DFT results

At the optPBE-vdW level, Hf₃C₂N [P-3m1] shows a unit-cell volume of 74.34 Å³, a number of formula units Z of 1 and a volume per atom of 12.39 Å³.
According to HSE06, CuHg₂GaS₄ [Cm] has a unit-cell volume (Z = 2) of 371.5 Å³.